At the r2SCAN level, Ca2Mg3Rh2 (C2/m) shows a width of hyperbolic range of 0.00 eV and a mean interband ε2 from 800 to 2500 nm of 33. At the r2SCAN level, LaAl8 (I4/mmm) shows a width of hyperbolic range of 0.00 eV and a mean interband ε2 from 800 to 2500 nm of 80.